First-principles data

With HSE06+D3, we obtain for TiAs₂O₆Cl₂ (P3̄, No. 147) a unit cell volume (Z = 1) of 219.9 Å³.
Calculations on K₂NaYF₆ double perovskite with DFT (r2SCAN) yield a unit cell volume of 667.4 Å³ and a number of atoms in the cell of 40.
Calculations on InP (indium phosphide) (R3̄m, No. 166) with DFT (PBE) yield a unit-cell volume (hexagonal axes) of 320.4 Å³ and a number of formula units Z of 6.
With DFT (PBEsol), we obtain for Al₂S₃ (aluminum sulfide) (Cm, No. 8) (remark: doubtful: it relaxed to a cell whose proportions differ from the given one's by over 8%) a volume of the unit cell (10 atoms) of 213.1 Å³ and a volume per atom of 21.31 Å³.
Calculations on NaZr2N3 (I4/mmm) with DFT (r2SCAN) yield a cell volume of 184.2 Å³, a number of atoms in the cell of 12 and a volume per atom of 15.35 Å³.
With DFT (r2SCAN), we obtain for In6N3PAs2 (P3m1) a volume of the conventional unit cell (24 atoms) of 506.2 Å³.
With DFT (r2SCAN), we obtain for Rb₂KPb₂F₇ (C2/m, No. 12) a unit cell volume of 514.3 Å³ and a number of formula units Z of 2.
With DFT (r2SCAN), we obtain for CaMg₃O₄ (Pm3̄m, No. 221) a unit cell volume of 85.13 Å³ and a number of atoms in the cell of 8.
Calculations on Y2ZnSe4 (Fd-3m) with PET-OMAD-S (machine-learned potential) yield a unit-cell volume of 1462 Å³ and a number of atoms in the cell of 56.
Calculations on CuNb2Sb3 (P-4m2) with r2SCAN-L yield a unit-cell volume of 120.0 Å³ and a number of formula units Z of 1.
Calculations on Sr₂RuAlO₆ (Fm3̄m, No. 225) with MACE-MPA-0 (machine-learned potential) (remark: not the ground state) yield a unit cell volume (Z = 4) of 471.4 Å³ and a volume per atom of 11.78 Å³.
With DFT-LDA, we obtain for PtNiSi (F-43m) a cell volume V of 166.7 Å³ and a number of formula units Z of 4.
Calculations on Ba₂WAlO₆ (Fm3̄m, No. 225) with PET-MAD-S 1.6 (machine-learned potential) yield a unit-cell volume of 496.2 Å³, a number of formula units Z of 4 and a volume per atom of 12.40 Å³.
Calculations on YAuSe₂ (R3̄m, No. 166) with DFT (r2SCAN) yield a conventional cell volume (hexagonal axes) of 364.1 Å³ and a number of atoms in the cell of 12.
Calculations on Bi4SeS (P-3m1) with rVV10 yield a volume of the conventional unit cell (12 atoms) of 377.4 Å³.
Calculations on Ni₂Ga₂S₅ (P6₃/mmc, No. 194) with rev-vdW-DF2 yield a unit-cell volume (Z = 2) of 321.6 Å³.
Calculations on Mo₂SeTe₃ (Cm, No. 8) with rVV10 yield a unit cell volume of 608.1 Å³ and a number of formula units Z of 4.
Calculations on Ta₂GaSe₂ (R3̄m, No. 166) with r2SCAN+D3(BJ) yield a conventional cell volume (hexagonal axes) of 291.8 Å³, a number of formula units Z of 3 and a volume per atom of 19.45 Å³.
Calculations on Co₅Ru (Cm, No. 8) with DFT (r2SCAN) yield a conventional cell volume (12 atoms) of 135.6 Å³.
With r2SCAN+rVV10, we obtain for Ag₃AuI₄ (P4̄3m, No. 215) a unit cell volume of 273.1 Å³ and a number of formula units Z of 1.
Calculations on OsTlOCl4 (C2/m) with r2SCAN+rVV10 yield a unit cell volume (Z = 2) of 301.2 Å³.
Calculations on Pb2Cd6S7Se (P3m1) with DFT (r2SCAN) yield a volume of the conventional unit cell (16 atoms) of 449.6 Å³ and a volume per atom of 28.10 Å³.
With DFT (PBEsol), we obtain for Fe2Co5 (Immm) a unit-cell volume of 149.1 Å³ and a number of formula units Z of 2.
Calculations on NaVMo₂O₈ (P2, No. 3) with r2SCAN+U yield a volume of the unit cell (Z = 1) of 136.4 Å³.